Simulation summary

Rb4HCl3 [P4/mmm] by PET-MAD-S 1.6 (machine-learned potential) => unit cell volume 278.1 Å³, number of formula units Z 1
Y4Ba3O9 [R3] by PBEsol => unit cell volume (hexagonal axes) 800.9 Å³, number of atoms in the cell 48, volume per atom 16.69 Å³
paraelectric CsH2PO4 by MACE-MPA-0+D3(BJ) (machine-learned potential) => unit cell volume (16 atoms) 234.9 Å³
Tl2PdSe2 [Pbam] by HSE06+D3 => unit cell volume 244.2 Å³, number of atoms in the cell 10
BaSb3 [C2/m] by r2SCAN+rVV10 => unit cell volume (Z = 4) 556.8 Å³
1T-PdS2 [P-3m1] by r2SCAN+rVV10 => unit cell volume 52.65 Å³, number of atoms in the cell 3, volume per atom 17.55 Å³
NbLi3O4 [P2/c] by HSE06 => unit cell volume 148.1 Å³, number of atoms in the cell 16
SnCu4O4 [Immm] by r2SCAN+rVV10 => unit cell volume (Z = 2) 232.6 Å³
Au4Zn3Ca [P4/mmm] by HSE06 => unit cell volume 143.0 Å³, number of atoms in the cell 8
CeAl2Ge2 [P-3m1] by PBEsol => unit cell volume 105.5 Å³, number of formula units Z 1, volume per atom 21.10 Å³
YSc2N3 [P-3m1] by PBE => unit cell volume 75.50 Å³, number of formula units Z 1
4H-SnSe2 by RPBE+D3 => unit cell volume 162.4 Å³, number of formula units Z 2